Calculated properties

Y2Ru2Al (P4/mbm)
functional: DFT (r2SCAN)
unit cell volume (10 atoms): 198.6 Å³

MoAl (Cmme)
functional: optB86b-vdW
unit cell volume: 124.7 Å³
number of atoms in the cell: 8

BaMg3Te4 (Pm-3m)
functional: PBEsol+D3
unit cell volume: 246.9 Å³
number of atoms in the cell: 8

MgScPt (Pnma)
functional: PET-MAD-S 1.6 (machine-learned potential)
unit cell volume: 226.9 Å³
number of formula units Z: 4
volume per atom: 18.90 Å³

Ru3Zn2Si (Cmmm)
functional: SevenNet-l3i5 (machine-learned potential)
unit cell volume (Z = 2): 164.1 Å³

CsTlCu2Cl4 (I222)
functional: DFT (r2SCAN)
unit cell volume (16 atoms): 490.5 Å³

FeNiAl2 (R-3m)
functional: DFT (r2SCAN)
unit cell volume (hexagonal axes): 283.4 Å³
number of atoms in the cell: 24

Y2Rh5Ge2Bi (P4/mbm)
functional: DFT (r2SCAN)
unit cell volume (20 atoms): 353.8 Å³

InGa2P3 (Imm2)
functional: DFT (PBEsol)
unit cell volume: 260.7 Å³
number of atoms in the cell: 12
volume per atom: 21.73 Å³

Bi5Cu2O12 (C2/m)
functional: DFT (r2SCAN)
unit cell volume: 508.4 Å³
number of atoms in the cell: 38
volume per atom: 13.38 Å³

Ga5P3Se2S (Pmm2)
functional: DFT (r2SCAN)
unit cell volume: 241.9 Å³
number of atoms in the cell: 11

Sc5InN6 (Pmmm)
functional: hybrid DFT (HSE06)
unit cell volume: 138.1 Å³
number of formula units Z: 1

TaNb2MoW12 (Fmmm)
functional: DFT (PBEsol)
unit cell volume: 1021 Å³
number of formula units Z: 4

MgCdAlIn3S8 (R3m)
functional: DFT (r2SCAN)
unit cell volume (hexagonal axes, 42 atoms): 921.2 Å³
volume per atom: 21.93 Å³

Ti4Mn (I4/m)
functional: HSE03
unit cell volume (10 atoms): 156.0 Å³
volume per atom: 15.60 Å³

BiTaO4 (I41/amd)
functional: AM05
unit cell volume: 378.5 Å³
number of atoms in the cell: 24
volume per atom: 15.77 Å³

La2Co2Al (Immm)
functional: DFT (r2SCAN)
unit cell volume (10 atoms): 206.0 Å³

BaSrRuO4 (I4mm)
functional: DFT (PBE)
unit cell volume (Z = 2): 207.5 Å³
volume per atom: 14.82 Å³

RuRhAl (Cmcm)
functional: DFT (LDA)
unit cell volume (12 atoms): 161.5 Å³

HfPtS2Se2 (C2/m)
functional: PBE+D3(BJ)
unit cell volume: 252.2 Å³
number of atoms in the cell: 12
volume per atom: 21.02 Å³

Ac2NiAlO6 (I4/mmm)
functional: r2SCAN+U
unit cell volume: 235.2 Å³
number of atoms in the cell: 20

Cd2ZnSSe2 (P3m1)
functional: PET-MAD-S 1.6 (machine-learned potential)
unit cell volume: 306.9 Å³
number of atoms in the cell: 12
volume per atom: 25.57 Å³

Sr2Te5Br2 (Cmcm)
functional: rev-vdW-DF2
unit cell volume: 1147 Å³
number of atoms in the cell: 36

Pb6HgZnSe8 (P2/m)
functional: DFT (PBE)
unit cell volume: 472.0 Å³
number of formula units Z: 1

Pb2CdSSe2 (I4mm)
functional: DFT (PBEsol)
unit cell volume: 307.4 Å³
number of formula units Z: 2

stannite Cu2HgSiTe4 (I-42m)
functional: DFT (r2SCAN)
unit cell volume (Z = 2): 448.2 Å³

ZnInGa2 (P2_1/m)
functional: DFT (r2SCAN)
unit cell volume (8 atoms): 155.7 Å³

MoRu2RhAl2 (P4mm)
functional: DFT (r2SCAN)
unit cell volume: 82.04 Å³
number of atoms in the cell: 6

Ba3Yb4O9 (R3)
functional: DFT (r2SCAN)
unit cell volume (hexagonal axes, Z = 3): 782.9 Å³
volume per atom: 16.31 Å³

CoNi5Ga2 (I4/mmm)
functional: DFT (PBEsol)
unit cell volume (Z = 2): 176.1 Å³

BaPbTiSnO6 (F-43m)
functional: PBE+U
unit cell volume (40 atoms): 544.2 Å³
volume per atom: 13.61 Å³

TaRu (P4/mmm)
functional: TM
unit cell volume (2 atoms): 31.36 Å³